According to r2SCAN meta-GGA, SrLa5Ag6 [Cmmm] has a 4d-projected local density of states at the Fermi level per eV per strontium atom of 0.61, a 5d-projected local density of states at the Fermi level per eV per lanthanum atom of 1.08, a 4f-projected local density of states at the Fermi level per eV per lanthanum atom of 0.13 and a 4d-projected local density of states at the Fermi level per eV per silver atom of 0.065.
According to r2SCAN+rVV10, melt-quenched amorphous SiBON (30 at.% Si, 8.5 at.% B, 39.4 at.% O and 22.2 at.% N) (remark: a learned potential made the glass) has a compressional wave velocity of 7.31 km/s and a transverse sound speed c_T of 4.28 km/s.